r2SCAN predicts that intermetallic LaNi6Cu6 (Immm, No. 71) has an interband ε2 (0.5 eV) of 95, an interband ε2 (0.75 eV) of 60, an interband ε2 (1 eV) of 41, an interband ε2 (1.25 eV) of 30, an interband ε2 (1.5 eV) of 24 and an interband ε2 (2 eV) of 19. r2SCAN gives barium nickel antimonide (BaNi3Sb2) (C2/m, No. 12) a mean Bader basin volume (Ba) of 28.1 Å³, a mean Bader basin volume (Ni) of 14.3 Å³ and a mean Bader basin volume (Sb) of 27.6 Å³. PBEsol+DMFT at 600 K with a fixed double counting, paramagnetic gives inverse perovskite AlNTi3 a paramagnet's gap by DMFT of 0.0 eV, a mass enhancement by DMFT of 1.24, an electronic heat capacity coefficient γ by DMFT, per formula unit of 11.9 mJ/(mol K²), a largest instantaneous local moment along one axis by DMFT of 1.61 μB and a paramagnet's largest lasting local moment along one axis by DMFT of 0.20 μB. rev-vdW-DF2 predicts that Cr23C6 (Fm-3m) has a calculated band gap of 0.0 eV. Experiment gives it a band gap of 0 eV (metallic, no gap). r2SCAN+rVV10 with HSE06 band edges gives a film of rhombohedral Sr3P2O8(01-12) on trigonal Te(10-10) a valence offset (film less substrate) of -2.87 eV and a conduction offset (film less substrate) of 4.25 eV. r2SCAN predicts that intermetallic SrCu2Zn5 (Immm, No. 71) has a field gradient Vzz (Sr) of 4.80 ×10²¹ V/m², a field gradient's asymmetry (Sr) of 0.37, a quadrupole coupling size (Sr) of 35.4 MHz, a highest NQR line (Sr) of 5.84 MHz, a field gradient Vzz (Cu) of 0.58 ×10²¹ V/m² and a field gradient's asymmetry (Cu) of 0.48. r2SCAN gives intermetallic TaNi2Zn (Fm-3m, No. 225) an energy of formation of -0.3 eV per atom. r2SCAN gives chromium manganese arsenide (CrMnAs2) (Pnnm, No. 58) an energy of formation of -0.4 eV per atom. r2SCAN predicts that Ti2V2Ga (C2/m) has an electrons per atom (filled shells, Ga 4p) of 2.7 and a band centre from the Fermi level (filled shells, Ga 4p) of -2.89 eV. r2SCAN with spin–orbit coupling gives conduction electrons in calcium aluminum oxide (Ca2Al2O5) (Ima2, No. 46) a Seebeck coefficient at 600 K (doping 1e+18 per cm³) of -492 μV/K, a Seebeck coefficient at 600 K (doping 1e+19 per cm³) of -297 μV/K and a Seebeck coefficient at 600 K (doping 1e+20 per cm³) of -124 μV/K. HSE06 with r2SCAN's spin-orbit shift predicts that a bilayer with MoSSe on top of WSSe has a calculated lower sheet's gap of 1.904 eV and a calculated upper sheet's gap of 1.938 eV. r2SCAN+rVV10 gives the tetragonal In(001)/orthorhombic Nb5B6(010) interface a work of separation of 3.46 J/m², a shortest distance across of 2.83 Å and a contact potential of -0.205 eV. r2SCAN with HSE06 band edges gives a N_O center in CdSO4·H2O (P21/c, No. 14) (Wyckoff position 4e (0.28, 0.1, 0.23), at the chemical potential limit most favorable to the defect) a formation energy with Fermi level in mid gap of 2.81 eV. r2SCAN+U predicts that FeVO3 (P21/c) has a largest atomic moment of 3.88 μB, a magnetisation of 0.71 T and a lead of parallel spins over the best other order of -155 meV per magnetic atom. Measurements on FeVO3 (phase not stated) find a saturation moment per atom of 0.03 μB (4.2 K, at 11 kG, weak net moment, vibrating coil magnetometer). BEEF-vdW gives ordered Hf3Al0.5Ga0.5 (P-6m2, No. 187) (remark: doubtful: it includes the strain energy of another functional's geometry) an energy of formation of -0.2 eV per atom. r2SCAN predicts that zinc silicide (Zn4Si) (R-3m, No. 166) (spin-restricted) has a volume of 15 Å³ per atom.